Computed values

r2SCAN meta-GGA gives CoAsP (P2₁/c, monoclinic) an electron effective mass at 7° from the normal to the ab plane of 0.72 m₀, an electron effective mass at 7° from the a axis of 1.2 m₀ and an electron effective mass along b of 3.2 m₀. r2SCAN+rVV10 gives HgAsS₂Br (P2₁/m, monoclinic) an electron effective mass along b of 0.065 m₀, an electron effective mass at 3° from the c axis of 0.94 m₀ and an effective mass of electrons at an angle of 3° to the normal of the (100) plane of 14 m₀. r2SCAN meta-GGA gives Sr₂ScGaO₅ (Cmc2₁, orthorhombic) a me* along a of 0.35 m₀, an electron effective mass along b of 0.51 m₀ and an effective electron mass in the c direction of 0.53 m₀. r2SCAN meta-GGA gives KNa₃(SeO₃)₂ (P3̄, trigonal) a mn* parallel to the (001) plane of 1.2 m₀ and an effective electron mass in the c direction of 1.5 m₀. r2SCAN meta-GGA predicts that SrAg₂GeF₈ (P2/m, monoclinic) has an electron effective mass perpendicular to the ab plane of 0.51 m₀, an electron effective mass along b of 0.54 m₀ and a me* along a of 0.63 m₀. r2SCAN meta-GGA predicts that chalcopyrite zinc germanium arsenide (I4̄2d, tetragonal) has a mn* parallel to the (001) plane of 0.053 m₀ and an effective electron mass in the c direction of 0.048 m₀. r2SCAN+rVV10 predicts that C₅H₁₆CrN₂O₄ (P1̄, triclinic) has an electron effective mass at 10° from the a axis of 9.8 m₀ and an effective mass of electrons at an angle of 13° to [111] of 28 m₀. r2SCAN meta-GGA gives silver fluorosulfate (P2₁, monoclinic) an electron effective mass at 4° from the a axis of 0.49 m₀, an electron effective mass along b of 0.53 m₀ and an electron effective mass at 4° from the normal to the ab plane of 0.63 m₀.